Simulation summary

r²SCAN run on BaSr2TiO5 (space group Immm), (001) surface, ending in Sr over 2 O finished: filled surface-state level above Ev = 0.26 eV, isotropic surface stress f (tensile positive) = 0.1 N/m
r2SCAN+U run on MoNiO4(010) (space group Cmcm), terminated by 2 O, with Mo beneath finished: filled surface-state level above Ev = 0.49 eV, isotropic surface stress f (tensile positive) = 1.1 N/m
r²SCAN run on Ag2CdGeS4(210) (space group Pna21), Ag-terminated, with AgS beneath finished: filled surface-state level above Ev = 0.32 eV, isotropic surface stress f (tensile positive) = -0.2 N/m
r2SCAN+U run on spinel Ga2MnO4(100), terminated by half a layer of Mn, with 2 O beneath finished: filled surface-state level above Ev = 0.15 eV, isotropic surface stress f (tensile positive) = 1.8 N/m